Calculated properties

crystal, symmetry, functional, result
orthorhombic BaH2P2O6·2H2O, No. 20, r2SCAN meta-GGA, "electrons per atom (filled shells, Ba 5p) 6.0; band centre from the valence band top (filled shells, Ba 5p) -10.48 eV; electrons per atom (filled shells, H 1s) 0.4; band centre from the valence band top (filled shells, H 1s) -7.07 eV; electrons per atom (filled shells, P 3p) 1.5; band centre from the valence band top (filled shells, P 3p) -5.34 eV"
monoclinic PNH3F5, No. 14, r²SCAN+rVV10, "electrons per atom (filled shells, F 2p) 5.6; band centre from the valence band top (filled shells, F 2p) -2.06 eV"
cubic ScRuGa3, No. 221, r2SCAN meta-GGA, "electrons per atom (filled shells, Ga 4p) 2.1; band centre from the Fermi level (filled shells, Ga 4p) -3.60 eV"
BaLaGe2, Cmcm, r2SCAN meta-GGA, "electrons per atom (filled shells, Ba 5p) 5.9; band centre from the Fermi level (filled shells, Ba 5p) -14.10 eV; electrons per atom (filled shells, La 5d) 2.3; band centre from the Fermi level (filled shells, La 5d) -2.07 eV; electrons per atom (filled shells, La 4f) 0.1; band centre from the Fermi level (filled shells, La 4f) -1.71 eV"
tetragonal KCmS4, No. 125, r2SCAN meta-GGA, "electrons per atom (filled shells, K 3p) 6.0; band centre from the valence band top (filled shells, K 3p) -13.93 eV; electrons per atom (filled shells, Cm 6d) 1.9; electrons per atom (filled shells, Cm 5f) 7.1; band centre from the valence band top (filled shells, Cm 5f) -2.96 eV; electrons per atom (filled shells, S 3p) 4.5"
trigonal C6H18Cl2N18NiO4, No. 143, r²SCAN+rVV10, "electrons per atom (filled shells, Ni 3d) 8.3; band centre from the valence band top (filled shells, Ni 3d) -1.48 eV; electrons per atom (filled shells, C 2p) 2.2; band centre from the valence band top (filled shells, C 2p) -6.35 eV; electrons per atom (filled shells, O 2p) 4.7; band centre from the valence band top (filled shells, O 2p) -4.20 eV"
tetragonal CaIrPtGa2, No. 129, r2SCAN meta-GGA, "electrons per atom (filled shells, Ga 4p) 2.3; band centre from the Fermi level (filled shells, Ga 4p) -3.49 eV"
monoclinic BiMnO3, No. 14, r²SCAN+U, "electrons per atom (filled shells, Bi 6s) 1.8; band centre from the valence band top (filled shells, Bi 6s) -9.43 eV; electrons per atom (filled shells, Bi 6p) 1.3; band centre from the valence band top (filled shells, Bi 6p) -4.69 eV; electrons per atom (filled shells, Mn 3d) 4.9; band centre from the valence band top (filled shells, Mn 3d) -4.18 eV"
SrMg5Au2, Immm, r2SCAN meta-GGA, "electrons per atom (filled shells, Au 5d) 9.8; band centre from the Fermi level (filled shells, Au 5d) -5.13 eV"
AgAuF3, P21/c, r2SCAN meta-GGA, "electrons per atom (filled shells, Ag 4d) 9.9; band centre from the valence band top (filled shells, Ag 4d) -0.70 eV; electrons per atom (filled shells, Au 5d) 9.1; band centre from the valence band top (filled shells, Au 5d) -3.50 eV; electrons per atom (filled shells, F 2p) 5.6; band centre from the valence band top (filled shells, F 2p) -3.92 eV"
orthorhombic CrMnP, No. 62, r2SCAN meta-GGA, "electrons per atom (filled shells, Cr 3d) 5.2; band centre from the Fermi level (filled shells, Cr 3d) -2.35 eV; electrons per atom (filled shells, Mn 3d) 6.0; band centre from the Fermi level (filled shells, Mn 3d) -2.33 eV; electrons per atom (filled shells, P 3p) 3.8; band centre from the Fermi level (filled shells, P 3p) -5.34 eV"
orthorhombic Ta3WB4, No. 38, r2SCAN meta-GGA, "electrons per atom (filled shells, Ta 5d) 4.0; band centre from the Fermi level (filled shells, Ta 5d) -3.80 eV; electrons per atom (filled shells, W 5d) 4.9; band centre from the Fermi level (filled shells, W 5d) -3.91 eV; electrons per atom (filled shells, B 2p) 2.5; band centre from the Fermi level (filled shells, B 2p) -5.34 eV"
triclinic TlNp6O18, No. 1, r²SCAN+U, "electrons per atom (filled shells, Np 5f) 3.6; band centre from the valence band top (filled shells, Np 5f) -1.85 eV; electrons per atom (filled shells, O 2p) 4.4; band centre from the valence band top (filled shells, O 2p) -2.80 eV"
HfMn2Ga4, I4/mmm, r2SCAN meta-GGA, "electrons per atom (filled shells, Ga 4p) 2.4; band centre from the Fermi level (filled shells, Ga 4p) -3.93 eV"
cubic Sr2Ca6Pt, No. 225, r2SCAN meta-GGA, "electrons per atom (filled shells, Pt 5d) 9.6; band centre from the Fermi level (filled shells, Pt 5d) -3.35 eV"
tetragonal Nb4WMo3, No. 123, r2SCAN meta-GGA, "electrons per atom (filled shells, Nb 4d) 4.2; band centre from the Fermi level (filled shells, Nb 4d) -2.11 eV; electrons per atom (filled shells, W 5d) 4.9; band centre from the Fermi level (filled shells, W 5d) -2.07 eV; electrons per atom (filled shells, Mo 4d) 5.3; band centre from the Fermi level (filled shells, Mo 4d) -1.98 eV"